Calculated properties

tetragonal Bi3 La4 Te1 [I4/mmm, #139] by r2SCAN+rVV10 => formation enthalpy -1.5 eV atom⁻¹
rhombohedral Br1 Cu1 O2 Sr2 [R-3m, #166], at 600 K by DFT (r2SCAN) => 100 × F<sub>cubic</sub>/F<sub>harmonic</sub> at classical thermal displacements 29, percentage contribution of four-phonon processes to the scattering of heat-carrying phonons 25, off-diagonal contribution to lattice thermal conductivity in percent 7
orthorhombic B1 Ba2 F1 N2 [Pnma, #62] by DFT (r2SCAN) => F 2p orbital occupancy per atom 5.7, centre of gravity of the occupied F 2p states with respect to the top of the valence band -4.77 eV
tetragonal As1 Ca1 P1 Ru2 [I4mm, #107] by DFT (r2SCAN) => plasma frequency 3.96 eV, RMS Fermi velocity 6.26 ×10⁵ m/s, figure of merit ρ<sub>0λ</sub> 19.9 ×10⁻¹⁶ Ω m², minimum unscreened plasma frequency 3.58 eV, maximum plasma energy ħω_p 4.61 eV, ρλ product along the best axis 15.3 ×10⁻¹⁶ Ω m²